Simulation summary

When InSiS (space group R-3m, No. 166) is calculated with r2SCAN+rVV10, the net moment per formula unit is 0.00 μB. We ran r2SCAN meta-GGA on CoFe2Ge (space group Cmcm, No. 63) and found that its net moment per formula unit is 7.10 μB. When RbTaB2O6 (space group Pmn21) is calculated with DFT (PBE), the net moment per formula unit is 0.00 μB. When CoGe2 (space group Cmce) is calculated with r2SCAN meta-GGA, the net moment per formula unit is 0.00 μB. When Nb3SiO6F6 (space group Im-3m) is calculated with r2SCAN meta-GGA (remark: the magnetic order is undecided), the net moment per formula unit is 0.00 μB. When BSe2 (space group P21/c, No. 14) is calculated with HSE06+D3, the net moment per formula unit is 0.00 μB. When RhCoAgF6 (space group P312, No. 149) is calculated with PBEsol+U, the net moment per formula unit is 3.00 μB. When Ga12Zn5O2N14 (space group Imm2, No. 44) is calculated with HSEsol, the net moment per formula unit is 0.00 μB. When BeHgTe2 (space group I-42d, No. 122) is calculated with r2SCAN meta-GGA, the net moment per formula unit is 0.00 μB. When SrY12Ni6 (space group Im-3) is calculated with r2SCAN meta-GGA, the net moment per formula unit is 0.00 μB. We ran r2SCAN meta-GGA on FeMgYSrO6 (space group Pc, No. 7) and found that its net moment per formula unit is 0.00 μB. When Ti2Co2GeTe (space group Pmc21) is calculated with r2SCAN meta-GGA (remark: the magnetic order is undecided), the net moment per formula unit is 0.00 μB. We ran PBE+U on Fe3Rb3Cs2O6 (space group I-42d, No. 122) (remark: another spin order may be lower) and found that its net moment per formula unit is 3.00 μB. We ran AM05 on FeMnSi4 (space group P4/mmm, No. 123) and found that its net moment per formula unit is 0.20 μB. We ran r2SCAN meta-GGA on BaNdCo2 (space group R3m) (remark: 4f moments left out) and found that its net moment per formula unit is 0.00 μB. We ran vdW-DF-C09 on FePt2Ni (space group P4/mmm) and found that its net moment per formula unit is 4.75 μB. When VPt5 (space group Cmmm) is calculated with PBEsol+SOC (remark: other calculations of this phase find no net moment), the net moment per formula unit is 0.64 μB. When Cs4SbFeO5 (space group Cm, No. 8) is calculated with r2SCAN meta-GGA (remark: another spin order may be lower), the net moment per formula unit is 5.00 μB. When La6Ni6P16S (space group I-43m) is calculated with r2SCAN meta-GGA, the net moment per formula unit is 0.00 μB. We ran r2SCAN+rVV10 on Ti4MnAu3 (space group P4/mmm) (remark: another spin order may be lower) and found that its net moment per formula unit is 1.83 μB. We ran r2SCAN meta-GGA on VLaBa2O6 (space group Cmc21, No. 36) and found that its net moment per formula unit is 0.00 μB. When GdSbO4 (space group I41/a) is calculated with DFT (PBEsol) (remark: other calculations of this phase find no net moment), the net moment per formula unit is 7.00 μB. When PuCu2LaO2S2 (space group P4mm, No. 99) is calculated with r2SCAN meta-GGA, the net moment per formula unit is 5.00 μB. We ran PBEsol+SOC on Pt10WMn (space group C2/m, No. 12) (remark: not the ground state) and found that its net moment per formula unit is 4.47 μB. When B20 MnSi (space group P213, No. 198) is calculated with DFT (PBE), the net moment per formula unit is 0.99 μB. We ran DFT (PBEsol) on Zr3N4 (space group P21/m) and found that its net moment per formula unit is 0.00 μB. When Ba2CuO2Br (space group R-3m) is calculated with DFT (PBE), the net moment per formula unit is 0.00 μB. When PdCo3 (space group Pm-3m, No. 221) is calculated with DFT (PBE), the net moment per formula unit is 5.45 μB. We ran HSE06 hybrid DFT on PbRbCl2F (space group Amm2, No. 38) and found that its net moment per formula unit is 0.00 μB. When GaBS3 (space group Cc) is calculated with r2SCANh, the net moment per formula unit is 0.00 μB. When Na5FeO3 (space group Cm) is calculated with r2SCAN meta-GGA, the net moment per formula unit is 0.00 μB. When K2SnO3 (space group Cmc21) is calculated with r2SCAN meta-GGA, the net moment per formula unit is 0.00 μB.